Compound  Symmetry  Theory  Electronic density of states N(EF) with SO coupling [per eV per atom]  Cohesive energy including spin-orbit coupling [eV atom⁻¹]
CoPt4  I4/m  r2SCAN meta-GGA  0.98  5.11
tetragonal Nb-V-Pt compound Nb14VPt  P4/mmm, no. 123  r2SCAN meta-GGA  0.89  6.29